r²SCAN gives GaNbO4 in I41md an E_hull of 52 meV atom⁻¹, a cohesive energy (E_coh) of 5.95 eV atom⁻¹ and a crystal density of 5.77 g/cm^3.